Calculated properties

| Crystal | Symmetry | Case | Functional | Remark | Result |
|---|---|---|---|---|---|
| alpha-AlF3 | R-3c | chlorine incorporated on the fluorine sublattice | HSE | further charges may be stable | emission FWHM at 300 K for electron capture in charge state +1 0.86 eV |
| orthorhombic NbZr2TiN4 | Pmm2 | - | GAM | - | average volume per atom 11.2 A^3/atom |
| monoclinic CuNb(PO4)2 | P2_1/m | - | r²SCAN | - | electron DOS mass m_de 9.7 mₑ; effective density of states in the conduction band at 300 K 7.5e+20 per cm³; E_CB2 − E_CB1 0.00 eV; effective mass (holes) 4.1 mₑ; m_h* (DOS) 8.1 mₑ; N_v at 300 K 5.8e+20 per cm³ |
| monoclinic RuSbTe(010) surface | P2_1 | outermost layer Te, subsurface Ru, from the bulk band edges | r²SCAN | - | surface electron affinity (EA) 4.06 eV |